{"formula": "AcF6Ga", "sg": "R-3m", "case": "under an applied pressure of 12 GPa", "xc": "HSE06+BSE", "binding energy of the lowest direct exciton [eV]": 1.208, "refractive index at 589 nm with excitons": 1.652}
{"formula": "ClCsO2", "sg": "C2/c", "xc": "HSE06+BSE", "binding energy of the lowest direct exciton [eV]": 3.852, "energy of the lowest bright exciton [eV]": 3.385}